First-principles data

r2SCAN predicts that SrBiTaO6 in P-31c has an electrons per atom (filled shells, O 2p) of 5.0 and a band centre from the valence band top (filled shells, O 2p) of -1.62 eV.